DFT results

| Formula | Symmetry | Case | Method | Remark | Net moment [μB/atom] |
|---|---|---|---|---|---|
| ZrCoPdIn | F4̄3m | - | GGA-PBEsol | - | 0.00 |
| NaInSi₂O₆ pyroxene | - | - | r²SCAN | - | 0.00 |
| PaCl4 | - | (001) film, about 8 Å thick, with I for the outermost Cl | GGA-PBEsol | - | 0.20 |
| Ba₃Ir | Cmcm | - | optB86b-vdW | - | 0.00 |
| Ti2Ni3Zn | P4/mmm | - | r²SCAN | - | 0.00 |
| MnSi₂O₆ | P4₂/mnm | - | r2SCAN+U | - | 0.00 |
| hexagonal Gd2O3 | P-3m1 | -3.6% biaxial strain in the (10-10) plane, other dimensions held | HISS | - | 2.80 |
| HfMn₄Zn | F4̄3m | - | r²SCAN | - | 0.00 |
| SrIrVO₆ | C2 | - | r²SCAN | - | 0.00 |
| Fe₃S | I4̄ | - | r²SCAN | - | 1.73 |
| KSbP₂S₆ | P2₁ | - | r²SCAN | - | 0.00 |
| ZnFeNpO₆ | P3̄1c | - | r2SCAN+U | - | 0.00 |
| NbMn₂S₆ | C2/m | - | LDA | - | 0.57 |
| BaLu₂Te₄ | Pnma | - | GGA-PBEsol | - | 0.00 |
| PtSnSi | F4̄3m | - | r²SCAN | - | 0.00 |
| Ti₄Ta₄W₃ | C2/m | - | r²SCAN | - | 0.00 |
| Sr₂Ga₂O₅ | Pbca | - | HSE | - | 0.00 |
| WFe₂₂B₆ | F4̄3m | - | r²SCAN | - | 1.80 |
| CaY | R3̄m | - | optB86b-vdW | - | 0.00 |
| La₂Bi₂O₇ | Fd3̄m | - | r²SCAN | the magnetic order is undecided | 0.04 |
| Ac₃Cu | Cmcm | - | r²SCAN | - | 0.00 |
| La₅GaSn₂ | I4/mcm | - | r2SCAN+rVV10 | the magnetic order is undecided | 0.33 |
| MgS | F4̄3m | - | HSEsol | - | 0.00 |
| AuAl | Pnma | - | r²SCAN | - | 0.00 |
| Ti₄Cu₃Ga₂ | C2/m | - | r²SCAN | - | 0.00 |
| PrNi₅ | P6/mmm | - | OFR2 | 4f moments left out | 0.26 |
| NiAl₂GeO₆ | R3 | - | r2SCAN+U | - | 0.00 |
| KTbZnTe₃ | Cmcm | - | r2SCANh | 4f moments left out | 0.00 |
| Mg₂Co₁₂As₇ | P6̄ | - | r²SCAN | - | 0.37 |
| Fe₄B₃ | Immm | - | r²SCAN | - | 1.00 |
| Ca₂LaMoO₆ | P1̄ | - | r2SCAN+U | - | 0.00 |
| Nb3Ge | P42/n | - | r2SCAN+rVV10 | - | 0.00 |